Calculations on Ta3Mn7FeAl (P3m1) with DFT (r2SCAN) yield a convex hull distance ΔE_hull of 54 meV per atom, a cohesive energy Ec of 4.64 eV atom⁻¹, a D(EF) of 0.73 per eV per atom, a bare Sommerfeld coefficient of 20.5 mJ/(mol K²), a density of 10.32 g/cc and a formation energy with SOC of -0.084 eV atom⁻¹.
Calculations on La2SiC (P1) with DFT (r2SCAN) yield a convex hull distance ΔE_hull of 23 meV per atom, a cohesive energy Ec of 5.59 eV atom⁻¹, a D(EF) of 0.51 per eV per atom, a bare Sommerfeld coefficient of 4.76 mJ/(mol K²) and a density of 5.48 g/cc.